Simulation summary

At the DFT (r2SCAN) level, La6AgGa5 (No. 71) shows a width of hyperbolic range of 0.00 eV and a mean interband ε2 from 800 to 2500 nm of 41.
According to r2SCAN+rVV10, Ba6PSe2Br3 (C2/m) has a width of hyperbolic range of 0.00 eV and a mean interband ε2 from 800 to 2500 nm of 0.33.
At the DFT (r2SCAN) level, PtGa2Al8 (C2/m) shows a width of hyperbolic range of 0.00 eV and a mean interband ε2 from 800 to 2500 nm of 72.
According to DFT (r2SCAN), CaMg5Ga2 (No. 71) has a width of hyperbolic range of 0.00 eV and a mean interband ε2 from 800 to 2500 nm of 28.
According to DFT (r2SCAN), TiPd5In4 (No. 123) has a width of hyperbolic range of 0.00 eV and a mean interband ε2 from 800 to 2500 nm of 41.
At the DFT (r2SCAN) level, ScCu2Zn2 (No. 11) shows a width of hyperbolic range of 0.00 eV and a mean interband ε2 from 800 to 2500 nm of 35.
At the DFT (r2SCAN) level, Ta4NiRh (No. 97) shows a width of hyperbolic range of 0.00 eV and a mean interband ε2 from 800 to 2500 nm of 54.
According to DFT (r2SCAN), La2RhZn (No. 11) has a width of hyperbolic range of 0.00 eV and a mean interband ε2 from 800 to 2500 nm of 44.